DFT results

tetragonal KBa2BiO (P4/mmm)
functional: r2SCAN+rVV10
volume of the unit cell: 154.4 Å³
number of formula units Z: 1
volume per atom: 30.89 Å³

tetragonal CuAlS2 (P-42c)
functional: r2SCAN
volume of the unit cell: 293.6 Å³
number of formula units Z: 4
volume per atom: 18.35 Å³